InGaZnO4 [P2/m], Sn on Ga's site next to Zn on Ga's site, an ordered alloy; hybrid DFT (HSE06); binding energy Eb (positive means attraction) for Sn_{Ga} (q = +1) + Zn_{Ga} (q = 0) ⇌ (Sn_{Ga}-Zn_{Ga}) (q = +1): 0.11 eV; binding energy Eb (positive means attraction) for Sn_{Ga} (q = +1) + Zn_{Ga} (q = -1) ⇌ (Sn_{Ga}-Zn_{Ga}) (q = 0): 0.55 eV
m-HfO2, In substituting for Hf next to a Cu interstitial defect; hybrid DFT (HSE06); binding energy Eb (positive means attraction) for EF = Ev + Eg/2: 0.44 eV; binding energy Eb (positive means attraction) for neutral pair from neutral constituents: 4.87 eV